Calculated properties

According to DFT (PBEsol), ordered Zr0.5Ti0.5MoN [Pm, No. 6] has a volume of 13 A^3/atom.
At the r2SCAN meta-GGA level, Li2TlInF6 [R-3] shows a volume of 15 A^3/atom.